Calculated properties

* SrAgAsO4 (Cmcm): r²SCAN conventional cell volume 425.3 Å³, number of atoms in the cell 28
* BaGe (Cmcm, #63): GGA-PBE conventional cell volume 271.0 Å³, number of atoms in the cell 8, volume per atom 33.87 Å³
* GaGeSe (R-3m, #166): r²SCAN+rVV10 conventional cell volume (hexagonal axes) 433.3 Å³, number of formula units Z 6
* Ti4MoNi (P4/mmm, #123): SOGGA conventional cell volume (6 atoms) 88.74 Å³
* Cd2SiO4 (Fddd, #70): HSE conventional cell volume 705.6 Å³, number of atoms in the cell 56
* CaPtZnAl2 (I4mm): r²SCAN+rVV10 conventional cell volume 188.5 Å³, number of formula units Z 2, volume per atom 18.85 Å³
* Sc3Co2Zn (P4/mmm, #123): r²SCAN-L (remark: not the ground state; doubtful) conventional cell volume (Z = 1) 96.73 Å³, volume per atom 16.12 Å³
* FeIr4In3 (P4/mmm, #123): HSE conventional cell volume 127.4 Å³, number of atoms in the cell 8
* Tm2S3 (Ia-3, #206): PBE+D3 conventional cell volume 1911 Å³, number of atoms in the cell 80
* AlGaAs2 (P-4m2, #115): GGA-PBE conventional cell volume 190.2 Å³, number of atoms in the cell 8
* Ti3Mg (Pm-3m, #221): r²SCAN conventional cell volume 71.81 Å³, number of formula units Z 1, volume per atom 17.95 Å³
* Ag2HgSnS2Te2 (Fmm2, #42): DFT-LDA conventional cell volume 879.7 Å³, number of formula units Z 4
* CoFe2O4 (Fd-3m, #227): GGA-PBEsol conventional cell volume 515.2 Å³, number of formula units Z 8
* AgCd2GaS4 (I-42m): PET-OMat-S (machine-learned potential) conventional cell volume (16 atoms) 385.6 Å³
* CaMnAgGe2 (F222): r²SCAN+rVV10 conventional cell volume (20 atoms) 391.0 Å³
* C24H32CuN8O4S2 (P-1, #2): r²SCAN+rVV10 conventional cell volume (Z = 1) 659.6 Å³
* InGaTeSe (R3m, #160): r²SCAN+rVV10 conventional cell volume (hexagonal axes) 360.1 Å³, number of atoms in the cell 12, volume per atom 30.01 Å³
* Na2SrPbF6 (R3, #146): r²SCAN conventional cell volume (hexagonal axes) 469.2 Å³, number of atoms in the cell 30, volume per atom 15.64 Å³
* AlBSb2 (P-6m2, #187): PBE+D3 conventional cell volume (4 atoms) 126.1 Å³, volume per atom 31.54 Å³
* BaZrS3 (P63/mmc, #194): GGA-PBE conventional cell volume 260.1 Å³, number of formula units Z 2
* LiCaAu (F-43m, #216): r²SCAN conventional cell volume (12 atoms) 310.8 Å³, volume per atom 25.90 Å³
* Ba12TiRu3O28 (P1, #1): r²SCAN conventional cell volume 699.6 Å³, number of atoms in the cell 44
* Rb2OsTaO6 (P63mc, #186): r²SCAN conventional cell volume (Z = 2) 289.8 Å³
* CsMnCl3 (R-3m, #166): GGA-PBE conventional cell volume (hexagonal axes, Z = 9) 1300 Å³
* Nb2W2S7Se (Pm): GFN1-xTB (tight binding) conventional cell volume 201.2 Å³, number of atoms in the cell 12
* YRhO3 (Pnma): r²SCAN conventional cell volume 228.0 Å³, number of atoms in the cell 20, volume per atom 11.40 Å³
* BaSc2NbO6 (R32, #155): SevenNet-l3i5 (machine-learned potential) conventional cell volume (hexagonal axes, Z = 3) 414.7 Å³
* CsTiTeSe (Cc, #9): r²SCAN conventional cell volume (16 atoms) 634.8 Å³
* Ag10AlCd (C2/m, #12): GGA-PBEsol conventional cell volume (Z = 2) 401.7 Å³
* UNp2O6 (Immm, #71): r²SCAN conventional cell volume (Z = 2) 241.0 Å³
* GeSi3O8 (Cmmm, #65): rigid-ion Morse (force field) conventional cell volume 206.7 Å³, number of formula units Z 2
* MnP-type NiSi (Pnma): GGA-PBE conventional cell volume (8 atoms) 98.05 Å³